Simulation summary

[r2SCAN meta-GGA] K2Mg(H2P2O7)2·2H2O (No. 2), T/K = 300: b-axis κ_ph within one 100 nm crystallite = 1.1 W/mK
[r2SCAN meta-GGA] MnPdZn2 (No. 225): reflectance (λ = 450 nm) = 31 %, reflectance (λ = 550 nm) = 52 %, reflectance (λ = 633 nm) = 67 %, reflectance (λ = 650 nm) = 67 %
[r2SCAN meta-GGA] Sr2PdGa3Sn4 (No. 115): optical dielectric constant (real part, 633 nm) = -1.5, imaginary dielectric function ε_2(633 nm) = 22
[r2SCAN meta-GGA] Sr2AuZn3Sn4 (No. 115): nearest-neighbour bond length d(Zn–Sn) = 2.61 Å, nearest-neighbour bond length d(Au–Sn) = 2.77 Å, nearest-neighbour bond length d(Sr–Sn) = 3.52 Å